Computed values

compound	space group	theory	result
Mg₃Hg₂SeTe₄	#160	DFT-r2SCAN	unit cell volume (hexagonal axes) 988.5 Å³; number of formula units Z 3
TiNbAl₄	#38	HSE12	unit cell volume (12 atoms) 188.8 Å³; volume per atom 15.73 Å³
CsBeP	#129	SCAN+rVV10	unit cell volume 140.1 Å³; number of atoms in the cell 6
Na₅Li(O₂)₃	#160	DFT-r2SCAN	unit cell volume (hexagonal axes) 437.8 Å³; number of formula units Z 3
ZrS2	P63mc	optB88-vdW	unit cell volume 137.3 Å³; number of atoms in the cell 6
orthorhombic barium carbonate	#62	RPBE	unit cell volume 332.8 Å³; number of formula units Z 4
AuAg₈	#139	DFT-PBEsol	unit cell volume 300.7 Å³; number of formula units Z 2
Rh₃Zn	#221	HSEsol+SOC	unit cell volume 52.85 Å³; number of formula units Z 1; volume per atom 13.21 Å³
ZrPtZn	#63	SevenNet-l3i5 (machine-learned potential)	unit cell volume 213.5 Å³; number of atoms in the cell 12
Ba3TiO5	P4/ncc	r2SCAN+U	unit cell volume 646.2 Å³; number of formula units Z 4; volume per atom 17.95 Å³
Pt₂B	#194	DFT-PBE	unit cell volume (6 atoms) 78.00 Å³
half-Heusler HfRhSb	F-43m	r2SCAN+rVV10	unit cell volume 243.6 Å³; number of atoms in the cell 12